First-principles data

We ran r2SCAN on Sr2PbO4 (strontium lead oxide) (space group #55) and found that its Sr a-axis RMS displacement at 298 K is 0.074 Å, its u_rms(Sr) along b at 298 K is 0.089 Å, its √⟨u_c²⟩ of Sr at 298 K is 0.074 Å, its Pb a-axis RMS displacement at 298 K is 0.074 Å, its u_rms(Pb) along b at 298 K is 0.065 Å and its √⟨u_c²⟩ of Pb at 298 K is 0.066 Å.